TiV3Ru4 [Im-3m] by PBEsol => energy of mixing from VRu and TiRu in the Pm-3m structure 6.496 meV/atom, Poisson's ratio (Hill average) 0.330, longitudinal speed of sound in a polycrystal 6.477 km/s, transverse speed of sound in a polycrystal 3.261 km/s, elastic Debye temperature 458.9 K